We ran PBE+D3(BJ) on SbBNAs (R3m) and found that its unit cell volume (hexagonal axes, Z = 3) is 198.3 Å³.
We ran r²SCAN on Na7Be8MnSiO4(AsO4)7 (I-4) and found that its cell volume is 1325 Å³, its number of formula units Z is 2 and its volume per atom is 11.83 Å³.
We ran SevenNet-0 (machine-learned potential) on LaTaO4 (P2/c) and found that its cell volume is 169.1 Å³ and its number of atoms in the cell is 12.
When Ni6SnGeSi (P-6) is calculated with MACE-MPA-0 (machine-learned potential), the volume of the unit cell is 114.9 Å³ and the number of atoms in the cell is 9.
When CaBe2N2 (P4/mbm) is calculated with r²SCAN, the cell volume V is 424.8 Å³ and the number of formula units Z is 8.
We ran r²SCAN on Ag3PS3 (R3c) and found that its cell volume V (hexagonal axes) is 887.9 Å³, its number of formula units Z is 6 and its volume per atom is 21.14 Å³.
When HfTcSn (I4/mmm) is calculated with r²SCAN, the unit cell volume is 247.0 Å³ and the number of formula units Z is 4.
When Re3Cr2 (P4/mmm) is calculated with GGA-PBEsol, the volume of the conventional unit cell (Z = 2) is 132.6 Å³ and the volume per atom is 13.26 Å³.
We ran GGA-PBEsol on Ca2HfZrO6 (Fm-3m) and found that its unit cell volume is 545.6 Å³, its number of formula units Z is 4 and its volume per atom is 13.64 Å³.
When TiNbCo2Cu (Pmc2_1) is calculated with r²SCAN, the cell volume (Z = 2) is 134.3 Å³.
When ZrCu2Sn2 (I4/mmm) is calculated with DFT-LDA, the unit cell volume is 180.8 Å³ and the number of formula units Z is 2.
We ran r²SCAN+D3(BJ) on NaLiAg2HfS4 (P-42m) and found that its cell volume (Z = 1) is 216.9 Å³.
We ran PET-OMat-S (machine-learned potential) on Ga5AlN6 (Cm) and found that its unit cell volume is 277.5 Å³ and its number of atoms in the cell is 24.
We ran r²SCAN on SiTeS (Pbcm) and found that its unit cell volume is 381.7 Å³ and its number of formula units Z is 4.
We ran r²SCAN on SrCo2Al5 (Immm) and found that its volume of the conventional unit cell is 279.8 Å³ and its number of atoms in the cell is 16.
We ran bond-order (force field) on wurtzite GaAs (P6_3mc) and found that its cell volume (Z = 2) is 90.86 Å³.
When AgAu2Sn (F-43m) is calculated with MACE-MPA-0 (machine-learned potential), the unit cell volume (Z = 4) is 314.4 Å³.
We ran HSE on Zn4S2SeTe (Ama2) and found that its volume of the conventional unit cell is 732.2 Å³, its number of atoms in the cell is 32 and its volume per atom is 22.88 Å³.
When Na2LiRhH6 (P-3m1) is calculated with PET-OMat-S (machine-learned potential), the unit cell volume (10 atoms) is 116.8 Å³.
We ran GGA-PBEsol on Ge5SnSTeSe4 (Cm) and found that its cell volume (24 atoms) is 551.0 Å³.
When FePtNi2 (F222) is calculated with PET-OMat-S (machine-learned potential), the unit cell volume is 196.9 Å³, the number of atoms in the cell is 16 and the volume per atom is 12.30 Å³.
We ran MACE-MPA-0 (machine-learned potential) on CsH2PO3Te (Cm) and found that its volume of the unit cell (16 atoms) is 330.3 Å³ and its volume per atom is 20.64 Å³.
When Pb5S4I2 (R-3m) is calculated with rev-vdW-DF2, the unit cell volume (hexagonal axes) is 999.9 Å³, the number of atoms in the cell is 33 and the volume per atom is 30.30 Å³.
We ran r²SCAN+rVV10 on Zn3NiS5 (Cmc2_1) and found that its volume of the unit cell (36 atoms) is 650.5 Å³.